{"compound": "CuHgZnGaTe4", "space_group": "I-4, tetragonal", "system": "temperature: 300", "method": "derived from AMSET without the carriers' screening of phonons (r²SCAN's bands fitted to HSE06's, with spin-orbit coupling), and from the phonons' Boltzmann equation (r²SCAN)", "p-type zT_max at 900 K with κ_lat extrapolated from 300 K": 1.26}